Computed values

Within r2SCAN, orthorhombic samarium iron carbide SmFeC<sub>2</sub> (space group Amm2) is found to have a maximum sphere-projected spin moment m<sub>s</sub> without 4f moments of 1.89 μB. orthorhombic barium dysprosium cobalt oxide BaDyCo<sub>4</sub>O<sub>7</sub> (space group Cmc2<sub>1</sub>) was studied in r2SCAN+U, where its maximum sphere-projected spin moment m<sub>s</sub> without 4f moments equals 2.77 μB and its total energy of the lowest non-AM ordering minus that of the lowest AM ordering equals -11 meV per magnetic atom. hexagonal dysprosium iron gallium sulfide Dy<sub>3</sub>FeGaS<sub>7</sub> (space group P6<sub>3</sub>) was studied in r2SCAN, where its maximum sphere-projected spin moment m<sub>s</sub> without 4f moments equals 3.32 μB, its mean spin splitting ⟨ΔE<sub>s</sub>⟩ of the filled bands (topmost 1 eV) equals 0.018 eV, its average spin splitting in the lowest 1 eV of unoccupied states equals 0.008 eV and its total energy of the lowest non-AM ordering minus that of the lowest AM ordering equals 0.0 meV per magnetic atom. orthorhombic samarium cobalt germanide Sm<sub>3</sub>Co<sub>2</sub>Ge<sub>3</sub> (space group Cmcm) was studied in r2SCAN, where its maximum sphere-projected spin moment m<sub>s</sub> without 4f moments equals 1.43 μB and its total energy of the lowest non-AM ordering minus that of the lowest AM ordering equals -50 meV per magnetic atom. tetragonal Ho-Cr-Al compound HoCr<sub>4</sub>Al<sub>8</sub> (space group I4/mmm) was studied in r2SCAN, where its maximum sphere-projected spin moment m<sub>s</sub> without 4f moments equals 2.87 μB and its total energy of the lowest non-AM ordering minus that of the lowest AM ordering equals -205 meV per magnetic atom.